Computed values

crystal  symmetry  method  result
TlMnScBr6  P-31c  r2SCAN+U+rVV10  in-plane (ab) electron effective mass 4.1 m_e; me* along c 4.7 m_e
monoclinic C₇H₉AuCl₂N  C2/m  r2SCAN+rVV10  me* along c 0.53 m_e
monoclinic Ca₂AlWO₆  P2₁/c  r2SCAN+U  conduction-band effective mass along b 1.2 m_e; me* along a 1.8 m_e
LaMnO4  P21/c  r2SCAN+U  electron effective mass at 5° from the normal to the bc plane 1.9 m_e; electron m* at 5° relative to the c axis 10 m_e; conduction-band effective mass along b 11 m_e
RbCoRhS3  P21/m  DFT (r2SCAN)  conduction-band effective mass at 4° from [101] 2.1 m_e; conduction-band effective mass along b 8.4 m_e; conduction-band effective mass at 3° from [10−1] 20 m_e
InCrSe3  P21/m  r2SCAN+rVV10  [101]-direction electron mass 0.50 m_e; conduction-band effective mass along b 0.53 m_e; conduction-band effective mass at 19° from [10−1] 5.4 m_e
trigonal NaNiInCl₆  P-31c  r2SCAN+U  in-plane (ab) electron effective mass 29 m_e; me* along c 41 m_e
orthorhombic Rb₂Li₃F₅  Ibam  DFT (r2SCAN)  me* along a 0.62 m_e; me* along c 0.70 m_e; conduction-band effective mass along b 0.85 m_e
orthorhombic K₃Yb(BO₃)₂  Pnnm  DFT (r2SCAN)  me* along c 14 m_e; conduction-band effective mass along b 29 m_e
monoclinic Ba₃SeS₂  C2/c  r2SCAN+rVV10  conduction-band effective mass at 4° from [101] 0.43 m_e; conduction-band effective mass along b 0.44 m_e; conduction-band effective mass at 4° from [10−1] 0.45 m_e
triclinic C₃₆H₃₀Ge₂O₂  P-1  r2SCAN+rVV10  conduction-band effective mass along b 2.7 m_e; conduction-band effective mass at 12° from [1−11] 3.8 m_e; conduction-band effective mass at 25° from [10−1] 7.6 m_e
orthorhombic Rb₄BiF  Cmcm  r2SCAN+rVV10  me* along c 0.15 m_e; me* along a 0.15 m_e; conduction-band effective mass along b 0.16 m_e
monoclinic BiCdO₂At  P2₁/m  r2SCAN+rVV10  electron effective mass m* parallel to the reciprocal axis a* 0.28 m_e; me* along c 0.49 m_e; conduction-band effective mass along b 1.1 m_e
beta-hafnium nitride chloride  -  r2SCAN+rVV10  in-plane (ab) electron effective mass 0.60 m_e
monoclinic Sr₂Ag(AsO₄)₂  C2/m  DFT (r2SCAN)  conduction-band effective mass along b 1.8 m_e; me* along a 3.5 m_e
C7H14O2Cl2  P1  r2SCAN+rVV10  electron effective mass in a direction tilted 8 degrees from the a axis 0.49 m_e; effective electron mass at 14° to the b* axis 2.6 m_e; electron mass 8° off the ab-plane normal 4.1 m_e
tetragonal RbIBr  I4/mmm  r2SCAN+rVV10  in-plane (ab) electron effective mass 3.1 m_e; me* along c 0.34 m_e
orthorhombic CaCu₃O₄  Cmmm  DFT (r2SCAN)  me* along a 0.66 m_e; conduction-band effective mass along b 1.1 m_e; me* along c 21 m_e
Ca12Al14O33  I-4  DFT (r2SCAN)  in-plane (ab) electron effective mass 0.54 m_e; me* along c 0.56 m_e
monoclinic Rb₃Ce₂AcTe₆  C2/m  r2SCAN+rVV10  me* along a 21 m_e; conduction-band effective mass along b 22 m_e
C8H8Cu3Na2O16  P-1  r2SCAN+rVV10  conduction-band effective mass at 24° from [111] 26 m_e
triclinic C₁₄H₁₄O₄  P-1  r2SCAN+rVV10  me* along a 9.4 m_e; conduction-band effective mass at 9° from [01−1] 19 m_e; conduction-band effective mass at 18° from [1−1−1] 35 m_e
trigonal HoErCF₂  P3m1  DFT (r2SCAN)  in-plane (ab) electron effective mass 0.46 m_e; me* along c 0.86 m_e
K2MnSnCl6  P-1  r2SCAN+U+rVV10  effective electron mass at 10° to the b* axis 0.61 m_e; conduction-band effective mass at 7° from [10−1] 1.2 m_e; conduction-band effective mass at 11° from [1−11] 2.5 m_e
tetragonal silver mercury iodide  P-42m  r2SCAN+rVV10  in-plane (ab) electron effective mass 0.26 m_e; me* along c 0.33 m_e
tetragonal CaScS₂F  P4/nmm  DFT (r2SCAN)  in-plane (ab) electron effective mass 0.31 m_e
monoclinic Sr₂ScTaS₆  P2₁/c  DFT (r2SCAN)  electron mass 4° off the ab-plane normal 0.33 m_e; conduction-band effective mass along b 0.53 m_e; electron effective mass in a direction tilted 4 degrees from the a axis 0.61 m_e
monoclinic RbKNaBP₂  C2/m  r2SCAN+rVV10  electron effective mass in a direction tilted 4 degrees from the a axis 0.59 m_e; conduction-band effective mass along b 1.8 m_e; electron mass 4° off the ab-plane normal 7.8 m_e
CsAgZn2Cl6  C2/c  r2SCAN+rVV10  electron effective mass at 7° from the normal to the bc plane 0.38 m_e; conduction-band effective mass along b 0.41 m_e; electron m* at 7° relative to the c axis 0.43 m_e
monoclinic Rb₂Cd₂PdBr₈  C2/m  r2SCAN+rVV10  conduction-band effective mass along b 0.88 m_e
tetragonal CsCaIBr₂  I4/mcm  r2SCAN+rVV10  in-plane (ab) electron effective mass 1.2 m_e; me* along c 0.74 m_e
triclinic C₉H₆DyN₃O₇  P-1  r2SCAN+rVV10  effective electron mass at 5° to the b* axis 2.5 m_e; electron effective mass in a direction tilted 3 degrees from the a axis 13 m_e; electron mass 3° off the ab-plane normal 37 m_e